ZrPt [Cmcm] by r2SCAN meta-GGA -> enthalpy of formation -1.21 eV atom⁻¹; vs lab value: formation enthalpy -190 kJ/mol
Al6As5Sb [P3m1] by DFT (PBEsol) -> effective mass of electrons 0.32 m0
CaCu2As2 [P-3m1] by r2SCAN meta-GGA -> average DOS within approximately ±0.2 eV of the Fermi level 0.701 states/eV per atom
GeS2 [I-42d], N on S's site by r2SCAN with HSE06 band edges -> transition level ε(0/-1) measured from the VBM 1.22 eV, transition level ε(0/-1) measured down from the CBM 2.48 eV
Al4AsSb3 [P3m1] by PET-OMat-S (machine-learned potential) -> bulk modulus K 51 GPa
Co1 Er6 Te2 [Amm2, #38] by r2SCAN+rVV10 -> nearest-neighbour Er–Co distance 2.68 Å, nearest-neighbour Er–Te distance 3.16 Å
O5 Ru1 Sr1 [P4/mcc, #124] by r2SCAN+U -> maximum on-site magnetic moment 0.98 μB, net magnetization 0.00 T, energy change from FM to the most stable non-FM ordering -243 meV per magnetic atom
Hf1 Sb1 [Cmcm, #63], (010) facet by the study of adsorption in HSE06 (starting from r2SCAN's structures) -> E_ads(H) from HSE06 -1.18 eV
dolomite-type BaTi(BO3)2, Si-on-B substitution, under the most favorable growth conditions for the defect by r2SCAN with HSE06 band edges (remark: further charges may be stable; The perfect crystal gains by a distortion that a defect or a carrier set off in another calculation, so it is probably unstable at 0 K, and these numbers are for the undistorted form) -> defect formation energy at mid-gap 0.09 eV
BaMgGa3 [I-4m2] by r2SCAN meta-GGA -> elastic constant C11 81.7 GPa, elastic constant C12 31.9 GPa, elastic constant C13 29.8 GPa, elastic constant C33 79.0 GPa, elastic constant C44 46.0 GPa, elastic constant C66 37.2 GPa
Al3 Cu4 Ta1 [P4/mmm, #123] by rSCAN (remark: doubtful: it includes the strain energy of another functional's geometry) -> enthalpy of formation -0.16 eV atom⁻¹
Be2 P3 Pb2 Sb1 [C2, #5] by HISS+SOC (remark: doubtful) -> calculated E_gap 0.39 eV
Al1 O4 W1 [C2/m, #12], -1% biaxial strain parallel to (010) by WC -> calculated E_gap 1.11 eV
As10 O12 S12 [R-3m, #166] by G0W0 from r2SCAN -> calculated E_g,dir − E_g (G0W0, no excitonic effects) 0.10 eV
Ni4 Pd1 Pt1 [Pmmm, #47] by r2SCAN meta-GGA -> elastic constant C11 345 GPa, elastic constant C12 163 GPa, elastic constant C13 134 GPa, elastic constant C22 255 GPa, elastic constant C23 191 GPa, elastic constant C33 324 GPa
Cs1 Gd1 Mn1 Se3 [Cmcm, #63], 600 K by r2SCAN+rVV10 -> upper cut-off frequency enclosing 50% of the integrated spectral thermal conductivity κ(ω) for 100 nm grains 46 cm⁻¹, upper cut-off frequency enclosing 90% of the integrated spectral thermal conductivity κ(ω) for 100 nm grains 136 cm⁻¹
Cu2 Ga4 Zr3 [C2/m, #12] by r2SCAN meta-GGA -> CIE L* 74, CIE 1976 a* coordinate -1, b* value 4, CIELAB chroma 4
Sr3AgAl4 [Pmmn] by r2SCAN meta-GGA -> DOS at the Fermi level 0.43 per eV per atom
Al2 Ca1 S4 [Cccm, #66] by r2SCAN+SOC -> magnitude of the valence-band spin splitting 0.00 meV, valence-band spin-splitting constant 0.00 eV Å, conduction-band spin splitting 0.00 meV, conduction band spin splitting parameter α_c 0.00 eV Å
P63/mmc BN(0001) on Pmna PdP2O6(210) by r2SCAN+rVV10 -> W_sep 0.219 J/m2, shortest interatomic distance across the interface 2.61 Å, potential step due to the interface dipole -1.16 eV
Ge3 O8 Si1 [P3221, #154], O vacancy, 6c position, (x, y, z) = (0.19, 0.55, 0.92) by r2SCAN with HSE06 band edges (remark: further charges may be stable) -> transition level ε(+2/0) measured from the VBM 2.15 eV, transition level ε(+2/0) measured down from the CBM 3.70 eV, transition level ε(0/-1) measured from the VBM 5.42 eV, transition level ε(0/-1) measured down from the CBM 0.43 eV
Ca2YFe4SbO12 [P-1] by r2SCAN+U -> Sb 5p orbital occupancy per atom 1.0, antimony 5p band centre (filled states only, valence band top at zero) -5.31 eV, O 2p orbital occupancy per atom 5.2, oxygen 2p band centre (filled states only, valence band top at zero) -2.70 eV
Mg2Rh2Al [P4/mbm], (100) surface, 9.4 Å film by r2SCAN meta-GGA -> average DOS within approximately ±0.2 eV of the Fermi level 0.414 states/eV per atom
LiTa0.375Nb0.625O3 [R3c, #161], chemically disordered alloy by r2SCAN meta-GGA -> V/N 10.6 Å³ per atom
Cr1 Mn1 Nb2 [P4/mmm, #123] by r2SCAN meta-GGA -> interband contribution to ε_2 at 3 eV 27, interband contribution to ε_2 at 5 eV 18
Ag1 In1 Te2 [I-42m, #121], +1% biaxial strain parallel to (110) by r2SCAN meta-GGA -> perpendicular strain ε_⊥ along the (110) normal -0.137 %
cubic GaP(110) on top of cubic AlP(110) by r2SCAN+rVV10 (remark: this method missed its lab check) -> CBO (GaP − AlP) 0.49 eV
ZrCoIrSn [F-43m] by r2SCAN meta-GGA -> volume-normalized absorption cross section of a small nanosphere in water (400–700 nm) 6.3 μm²/μm³, volume-normalized absorption cross section of a small nanosphere in water (700–1350 nm) 0.82 μm²/μm³
weberite-type Ag2ZnFeF7 by r2SCAN+U -> first-order pressure coefficient of the electronic gap -42.2 meV/GPa, calculated derivative of the band gap with respect to ln V 3.45 eV, calculated volume deformation potential of the minimum direct band gap 3.46 eV, d ln M/d ln V 0.02, bulk modulus 81.7 GPa
F6 K3 Mo1 [Fm-3m, #225] by r2SCAN+U -> electron effective mass m_n* (density of states) 0.36 m0, effective density of states at the conduction band edge at room temperature 5.5e+18 cm^-3, splitting between the lowest CB and the next like-spin CB 1.84 eV, absolute energy difference between the majority- and minority-spin conduction band edges 0.16 eV, effective hole mass 20 m0, density of states effective mass of holes 24 m0
ScHfZr2As4 [P2/m] by r2SCAN meta-GGA -> worst-axis ρ_0λ 15.7 ×10⁻¹⁶ Ω m²
In2 La6 Y1 [C2/m, #12] by r2SCAN meta-GGA -> mean Bader effective charge Q_B of La 0.41 e, mean Bader effective charge Q_B of Y 0.92 e, mean Bader effective charge Q_B of In -1.69 e